Calculated properties

- Co3Si3Ge (space group Cm): PBEsol cell volume (Z = 2) 176.2 Å³